According to r²SCAN, TiVAl (C2/m, #12) has a states at the Fermi level per eV per atom of its element (Ti 3d) of 0.61, a states at the Fermi level per eV per atom of its element (V 3d) of 0.57 and a states at the Fermi level per eV per atom of its element (Al 3p) of 0.17.